Simulation summary

1. tetragonal Nb6GeSb [P-4m2, No. 115], (2+2) SL: r²SCAN mass per unit volume 8.799 g/cm³, average distance from each atom to its closest neighbor 2.651 Å, length of lattice vector a 5.223 Å, unit-cell edge length c 10.40 Å, average distance from Ge to its 12 nearest neighbors 2.893 Å, average distance from Sb to its 12 nearest neighbors 2.939 Å
2. (1 0 0) orthorhombic manganese silicon nitride surface [Pna21, No. 33], N-terminated, with MnSi beneath: r²SCAN calculated surface gap 1.42 eV
3. orthorhombic MgPdSn [Pnma, No. 62]: r²SCAN wavelength at the reflectance minimum 480 nm, reflectance at the dip minimum 46 %
4. orthorhombic Ba2Sr2BeO5 [Cmcm, No. 63]: r²SCAN mass per unit volume 5.24 g/cm³, E_compound − E_competing phases 93 meV atom⁻¹, cohesive energy 5.39 eV atom⁻¹